We ran r²SCAN+rVV10 on Mg6GaGe2 (P-62m, No. 189) (wavelength: 1240, thickness: 10) and found that its yellowness b* is -1, its chroma C* is 5, its share of sunlight that a flat surface absorbs is 40 %, its transmittance of daylight through a film 10 nm thick is 10 %, its width of the hyperbolic range of photon energy is 0.42 eV and its contrast of the reflectance between polarisations at 1240 nm is 30 points.